First-principles data

With PET-OMat-S (machine-learned potential), we obtain for GeSi9 (I-4) a volume of the conventional unit cell of 413.9 Å³ and a number of atoms in the cell of 20.

With r²SCAN, we obtain for Pb2SiGeO6 (Fm-3m) a unit cell volume of 430.9 Å³, a number of atoms in the cell of 40 and a volume per atom of 10.77 Å³.

Calculations on Y3ZnCd2In6 (C2/m) with HSE06 yield a unit cell volume of 566.3 Å³ and a number of atoms in the cell of 24.

With PET-OMat-S (machine-learned potential), we obtain for Ni2AuZn (P4/mmm) a cell volume V of 52.98 Å³ and a number of atoms in the cell of 4.